* CuZn6Ga [P4/mmm]: r2SCAN plasma frequency 9.60 eV, rms Fermi velocity 13.1 ×10⁵ m/s, resistivity times mean free path 7.39 ×10⁻¹⁶ Ω m², lowest plasma frequency 9.05 eV, highest plasma frequency 9.85 eV, resistivity times mean free path along best axis 7.02 ×10⁻¹⁶ Ω m²
* Ni₁₆Cr₆Si₇ [Fm3̄m, no. 225]: r2SCAN plasma frequency 2.03 eV, rms Fermi velocity 1.76 ×10⁵ m/s, resistivity times mean free path 23.8 ×10⁻¹⁶ Ω m², spin polarisation of current -2 %
* Zn₇Ni [Fm3̄m, no. 225]: r2SCAN plasma frequency 7.75 eV, rms Fermi velocity 11.6 ×10⁵ m/s, resistivity times mean free path 9.81 ×10⁻¹⁶ Ω m²
* B19 PdTi: r2SCAN plasma frequency 3.83 eV, rms Fermi velocity 3.11 ×10⁵ m/s, resistivity times mean free path 11.4 ×10⁻¹⁶ Ω m², lowest plasma frequency 3.71 eV, highest plasma frequency 3.95 eV, resistivity times mean free path along best axis 10.2 ×10⁻¹⁶ Ω m²
* Ir4ZnAl3 [Pmmm]: r2SCAN plasma frequency 5.51 eV, rms Fermi velocity 10.6 ×10⁵ m/s, resistivity times mean free path 17.5 ×10⁻¹⁶ Ω m², lowest plasma frequency 5.26 eV, highest plasma frequency 5.72 eV, resistivity times mean free path along best axis 16.0 ×10⁻¹⁶ Ω m²
* ZnAu₂Ba [R3̄m, no. 166]: r2SCAN plasma frequency 5.23 eV, rms Fermi velocity 7.79 ×10⁵ m/s, resistivity times mean free path 15.5 ×10⁻¹⁶ Ω m², lowest plasma frequency 3.09 eV, highest plasma frequency 6.02 eV, resistivity times mean free path along best axis 12.4 ×10⁻¹⁶ Ω m²
* Ba3Ag4Sn2 [C2/m]: r2SCAN plasma frequency 2.19 eV, rms Fermi velocity 3.57 ×10⁵ m/s, resistivity times mean free path 40.8 ×10⁻¹⁶ Ω m², lowest plasma frequency 0.84 eV, highest plasma frequency 2.83 eV, resistivity times mean free path along best axis 25.6 ×10⁻¹⁶ Ω m²
* In₃AuLa₄ [P4/mmm, no. 123]: r2SCAN plasma frequency 3.46 eV, rms Fermi velocity 4.03 ×10⁵ m/s, resistivity times mean free path 20.4 ×10⁻¹⁶ Ω m², lowest plasma frequency 3.35 eV, highest plasma frequency 3.67 eV, resistivity times mean free path along best axis 18.1 ×10⁻¹⁶ Ω m²
* AuPd₆La₂B [C2/m, no. 12]: r2SCAN plasma frequency 2.79 eV, rms Fermi velocity 4.62 ×10⁵ m/s, resistivity times mean free path 30.5 ×10⁻¹⁶ Ω m², lowest plasma frequency 2.64 eV, highest plasma frequency 2.89 eV, resistivity times mean free path along best axis 28.7 ×10⁻¹⁶ Ω m²
* Nb2V3Si [R-3m]: r2SCAN plasma frequency 3.77 eV, rms Fermi velocity 3.13 ×10⁵ m/s, resistivity times mean free path 11.4 ×10⁻¹⁶ Ω m², lowest plasma frequency 3.70 eV, highest plasma frequency 3.89 eV, resistivity times mean free path along best axis 11.0 ×10⁻¹⁶ Ω m²
* AgBaSb₂ [P4/nmm, no. 129]: r2SCAN+rVV10 plasma frequency 3.70 eV, rms Fermi velocity 4.50 ×10⁵ m/s, resistivity times mean free path 19.8 ×10⁻¹⁶ Ω m², lowest plasma frequency 1.03 eV, highest plasma frequency 4.47 eV, resistivity times mean free path along best axis 13.9 ×10⁻¹⁶ Ω m²
* Mn₂Ca₂As₂N [I4/mmm, no. 139]: r2SCAN plasma frequency 1.94 eV, rms Fermi velocity 3.40 ×10⁵ m/s, resistivity times mean free path 46.9 ×10⁻¹⁶ Ω m², lowest plasma frequency 1.65 eV, highest plasma frequency 2.07 eV, resistivity times mean free path along best axis 41.3 ×10⁻¹⁶ Ω m²